DFT results

| Formula | Symmetry | Case | Theory | Sommerfeld parameter γ [mJ/(mol K²)] |
|---|---|---|---|---|
| SrCo$_2$Sb$_2$(100) | I4/mmm | 8.6 Å slab | PBEsol+DMFT | 36.690 |